Simulation summary

Experiment gives Al0.5In0.5N (alloy, wurtzite, P63mc) an optical gap of 2.56 eV (film, sputtered on sapphire, degenerate n-type 10^20-10^21 cm-3, Burstein-Moss shifted).
Task: estimate the DFT (r2SCAN) result for orthorhombic AlInN$_{2}$ in Pmn2$_{1}$ (uniaxially strained by -1.6% along [010]).
Answer: computed band gap 1.57 eV

Q: What does hybrid DFT (HSE06) give for orthorhombic SnRu$_{3}$Sc$_{2}$ in Cmmm?
A: The computed band gap is 0.00 eV.